crystal, space group, functional, V/N [A^3/atom]
BaAgBr₃, "Cmcm, No. 63", r²SCAN+rVV10, 29.8
CuCdI₃, "P3̄1m, No. 162", r²SCAN+rVV10, 32.5
Ta₃GeC, "Cmcm, No. 63", DFT (PBE), 14.8
CsRb₂KAu₄, "P4/mmm, No. 123", DFT (PBE), 45.6